Computed values

Calculations on amorphous W₇₂Ti₂₈ alloy with DFT (r2SCAN) (remark: a learned potential made the glass; some cells are partly ordered) yield a c_v (harmonic, 500 K) of 0.168 J/g·K and a c_v (harmonic, 600 K) of 0.169 J/g·K.

With DFT (r2SCAN), we obtain for amorphous B₄₀Mo₃₄W₁₆Ti₁₀ alloy (remark: a learned potential made the glass) a c_v (harmonic, 500 K) of 0.318 J/g·K and a c_v (harmonic, 600 K) of 0.327 J/g·K.

Calculations on amorphous 75.8SnO₂–24.2In₂O₃ (mol%) with r2SCAN+rVV10 (remark: a learned potential made the glass) yield a c_v (harmonic, 500 K) of 0.430 J/g·K and a c_v (harmonic, 600 K) of 0.444 J/g·K.

With r2SCAN+rVV10, we obtain for a-Ge₃₁Se₆₃Te₆ (remark: a learned potential made the glass) a c_v (harmonic, 500 K) of 0.305 J/g·K and a c_v (harmonic, 600 K) of 0.307 J/g·K.

With DFT (r2SCAN), we obtain for amorphous Hf₈₀Fe₂₀ alloy (remark: a learned potential made the glass) a c_v (harmonic, 500 K) of 0.160 J/g·K and a c_v (harmonic, 600 K) of 0.161 J/g·K.

Calculations on a-Ge₄₆S₄₀Te₁₄ with r2SCAN+rVV10 (remark: a learned potential made the glass) yield a c_v (harmonic, 100 K) of 0.242 J/g·K, a c_v (harmonic, 150 K) of 0.300 J/g·K, a c_v (harmonic, 200 K) of 0.331 J/g·K, a c_v (harmonic, 250 K) of 0.349 J/g·K, a c_v (harmonic, 300 K) of 0.360 J/g·K and a c_v (harmonic, 400 K) of 0.372 J/g·K.

With r2SCAN+rVV10, we obtain for amorphous 70Al₂O₃–30P₂O₅ (mol%) (remark: a learned potential made the glass) a c_v (harmonic, 100 K) of 0.240 J/g·K, a c_v (harmonic, 150 K) of 0.402 J/g·K, a c_v (harmonic, 200 K) of 0.543 J/g·K, a c_v (harmonic, 250 K) of 0.660 J/g·K, a c_v (harmonic, 300 K) of 0.755 J/g·K and a c_v (harmonic, 400 K) of 0.894 J/g·K.

With r2SCAN+rVV10, we obtain for a-As₃₁Te₅₀Se₁₉ (remark: a learned potential made the glass) a c_v (harmonic, 500 K) of 0.241 J/g·K and a c_v (harmonic, 600 K) of 0.242 J/g·K.

With r2SCAN+rVV10, we obtain for amorphous Ga17Se55Te28 (remark: a learned potential made the glass) a c_v (harmonic, 500 K) of 0.270 J/g·K and a c_v (harmonic, 600 K) of 0.271 J/g·K.

With r2SCAN+rVV10, we obtain for amorphous B70Si16Al14 oxide (remark: a learned potential made the glass; the cells have voids) a c_v (harmonic, 100 K) of 0.324 J/g·K, a c_v (harmonic, 150 K) of 0.477 J/g·K, a c_v (harmonic, 200 K) of 0.614 J/g·K, a c_v (harmonic, 250 K) of 0.736 J/g·K, a c_v (harmonic, 300 K) of 0.843 J/g·K and a c_v (harmonic, 400 K) of 1.01 J/g·K.

Calculations on a-Sb₂₀Ge₁₅Se₆₅ with r2SCAN+rVV10 (remark: a learned potential made the glass) yield a c_v (harmonic, 500 K) of 0.283 J/g·K and a c_v (harmonic, 600 K) of 0.285 J/g·K.

Calculations on amorphous 96.9SiO₂–3.1La₂O₃ (mol%) with r2SCAN+rVV10 (remark: a learned potential made the glass; the cells have voids) yield a c_v (harmonic, 100 K) of 0.247 J/g·K, a c_v (harmonic, 150 K) of 0.382 J/g·K, a c_v (harmonic, 200 K) of 0.495 J/g·K, a c_v (harmonic, 250 K) of 0.591 J/g·K, a c_v (harmonic, 300 K) of 0.672 J/g·K and a c_v (harmonic, 400 K) of 0.796 J/g·K.

Calculations on a-C₅₁H₄₉ (density 2.168 g/cm³) with r2SCAN+rVV10 (remark: a learned potential made the glass; the glass is under strong stress) yield a c_v (harmonic, 100 K) of 0.154 J/g·K, a c_v (harmonic, 150 K) of 0.322 J/g·K, a c_v (harmonic, 200 K) of 0.509 J/g·K, a c_v (harmonic, 250 K) of 0.711 J/g·K, a c_v (harmonic, 300 K) of 0.923 J/g·K and a c_v (harmonic, 400 K) of 1.34 J/g·K.

Calculations on amorphous 61.9HfO₂–19Al₂O₃–19ZrO₂ (mol%) with r2SCAN+rVV10 (remark: a learned potential made the glass) yield a c_v (harmonic, 500 K) of 0.427 J/g·K and a c_v (harmonic, 600 K) of 0.443 J/g·K.

Calculations on amorphous Hf84Mg16 oxynitride with 21% N with r2SCAN+rVV10 (remark: a learned potential made the glass) yield a c_v (harmonic, 100 K) of 0.118 J/g·K, a c_v (harmonic, 150 K) of 0.175 J/g·K, a c_v (harmonic, 200 K) of 0.220 J/g·K, a c_v (harmonic, 250 K) of 0.254 J/g·K, a c_v (harmonic, 300 K) of 0.279 J/g·K and a c_v (harmonic, 400 K) of 0.311 J/g·K.

Calculations on amorphous 45Bi₂O₃–21.7La₂O₃–33.3HfO₂ (mol%) with r2SCAN+rVV10 (remark: a learned potential made the glass) yield a c_v (harmonic, 500 K) of 0.287 J/g·K and a c_v (harmonic, 600 K) of 0.293 J/g·K.